Calculated properties

Calculations on CaScTaIr2 (space group I-4m2) with r²SCAN yield a D(E_F) with spin-orbit interaction of 0.67 per eV per atom and an atomisation energy per atom including spin-orbit effects of 5.97 eV per atom.

Calculations on PdIn (space group Pm-3m) with PET-OMAD-S (machine-learned potential) yield a cell volume per atom of 17.1 A^3/atom.

Calculations on Cs4Ag2VPS8 (space group F222) with HSE06 yield a calculated smallest valence-to-conduction band separation at the same k-point of 2.47 eV and a density of 3.41 g cm⁻³.

With r²SCAN, we obtain for SrMnO2 (space group Pna21) a density of 4.43 g cm⁻³, an energy above the lowest-energy combination of other phases of 106 meV per atom and a cohesive energy per atom of 5.06 eV per atom.

With HSE06, we obtain for a lanthanum-for-calcium substitution in BaCaMgSbP (space group Cmc21) an ε(1+/0) − E_v of 1.28 eV and an E_c − ε(1+/0) of 0.02 eV.

With r²SCAN, we obtain for CuAs2O4 (space group P42/mbc) a ratio of bulk to shear moduli (K/G) of 2.06, a v_l of 3.61 km/s, a sound velocity v_T (shear mode) of 1.96 km/s, an average sound speed v_avg of 2.19 km/s, a T_Debye of 264 K and a κ_ph,min of 0.69 W/(m K).

Calculations on TaNiSi (space group P21/m) with r²SCAN yield a bare conduction-electron plasma energy E_p of 1.77 eV, a smallest eigenvalue of the unscreened plasma frequency tensor of 1.44 eV, an energy of the lowest plasmon mode of 21.26 eV, a percentage of solar radiation absorbed by an opaque slab of 47 %, a fraction of daylight transmitted by a 10-nm-thick film of 22 % and a spectral width of the indefinite-permittivity range of 0.00 eV.

Calculations on Cr(110) on Al-ended V2AlC(0001) (211 MAX structure) with r2SCAN+rVV10 yield an ideal work of separation of 3.95 J m⁻², a metal–substrate work of adhesion W_a (not exceeding 2σ_metal) of 3.95 J m⁻², a contact angle of 74.9 ° and an interlayer distance at the interface of 2.28 angstrom.

With r2SCAN+rVV10, we obtain for AsS (space group Pbcn) an E_hull of 24 meV per atom, a cohesive energy per atom of 3.21 eV per atom and a density of 3.98 g cm⁻³. When AsS (realgar, P21/c) is measured, the density is 3.6 g/cm³.

With r2SCAN+U, we obtain for EuNb2O6 (space group Pnma) a mean combined spin moment of each Eu atom and the polarization it induces of 6.99 Bohr magnetons.

Calculations on Ti4NbBi4 (space group I4/m) with r²SCAN yield an electron occupation of the 3d subshell per titanium atom of 2.9, an occupied Ti 3d band center relative to the Fermi level of -1.41 eV, an electron occupation of the 4d subshell per niobium atom of 4.5, an occupied Nb 4d band center relative to the Fermi level of -1.51 eV, an electron occupation of the 6s subshell per bismuth atom of 1.7 and an occupied Bi 6s band center relative to the Fermi level of -11.05 eV.

With r2SCAN+rVV10, we obtain for C36H28N2NiO2 (space group P-1) an electron occupation of the 2p subshell per carbon atom of 2.8, an occupied C 2p band centre relative to the VBM of -5.57 eV, an electron occupation of the 2p subshell per oxygen atom of 4.7 and an occupied O 2p band centre relative to the VBM of -5.01 eV.

With r²SCAN, we obtain for Li3YBi2S6 (space group C2/m) a hole mass 10° off the a-axis of 0.24 m_e, a hole effective mass m_h* at 10° from the (001) normal of 0.92 m_e and a hole effective mass along the b axis of 1.2 m_e.

Calculations on Cs2PuO2Cl4 (space group C2/m) with r2SCAN+rVV10 yield a net magnetization of 0.092 T.

Calculations on mobile holes (h⁺) in LiCa2SiN3 (space group P21/c) with HSE06+SOC yield a Seebeck coefficient at 600 K and a carrier concentration of 1e+18 cm⁻³ of 792 μV K⁻¹, a Seebeck coefficient at 600 K and a carrier concentration of 1e+19 cm⁻³ of 593 μV K⁻¹, a Seebeck coefficient at 600 K and a carrier concentration of 1e+20 cm⁻³ of 395 μV K⁻¹ and a Seebeck coefficient at 600 K and a carrier concentration of 1e+21 cm⁻³ of 195 μV K⁻¹.

With r2SCAN+U, we obtain for Sr2LaWO6 (space group C2/m) a calculated E_g of 1.47 eV.

With r²SCAN, we obtain for WNiRh6 (space group C2/m) an EFG tensor eigenvalue V_zz for W of 2.57 ×10²¹ V/m², a W quadrupolar asymmetry parameter η_Q of 0.16, an EFG tensor eigenvalue V_zz for Ni of 2.29 ×10²¹ V/m², a Ni quadrupolar asymmetry parameter η_Q of 0.49, a modulus of the nickel nuclear quadrupole coupling e²Qq/h of 8.97 MHz and a highest-frequency Ni NQR line of 4.66 MHz.

Calculations on NiVSe4 (space group P2/m) with r2SCAN+rVV10 yield a net magnetization of 0.13 T and a degree of spin polarisation at the Fermi energy of 41 %.

With HSE06+SOC, we obtain for holes in Ba3CaGe2 (space group Ibam) a Seebeck coefficient at 300 K and a carrier concentration of 1e+18 cm⁻³ of 398 μV K⁻¹, a Seebeck coefficient at 300 K and a carrier concentration of 1e+19 cm⁻³ of 215 μV K⁻¹, a Seebeck coefficient at 300 K and a carrier concentration of 1e+20 cm⁻³ of 97 μV K⁻¹ and a Seebeck coefficient at 300 K and a carrier concentration of 1e+21 cm⁻³ of 30 μV K⁻¹.

Calculations on Cs2NaVCl6 (space group Fm-3m) with r2SCAN+U+rVV10 yield an E_hull of 0.0 meV per atom and a density of 3.40 g cm⁻³.

Calculations on La2Ir4AuSb3 (space group P-4m2) with r²SCAN yield a volume-specific absorption cross-section σ_abs/V of a small sphere in H₂O (400–700 nm) of 14 μm²/μm³ and a volume-specific absorption cross-section σ_abs/V of a small sphere in H₂O (700–1350 nm) of 5.4 μm²/μm³.

Calculations on a (311) slab of Cs6Ga13Ge13As8 (space group F-43m) with r²SCAN yield a γ_surf of 0.53 J m⁻².

With r²SCAN, we obtain for La2Mg4RhPt (space group Amm2) a ΔH_f of -0.62 eV per atom.

Calculations on BaAu2S2 (space group I41/amd) with r2SCAN and r2SCAN+rVV10 yield an electronic dielectric constant of 5.95, an ionic contribution to the dielectric constant of 7.12, a refractive index of 2.44, a linear birefringence of 0.019, an electronic zero-frequency reflectivity R(0) of 0.175 and an optical polarizability of 19.6 Å³ per formula unit.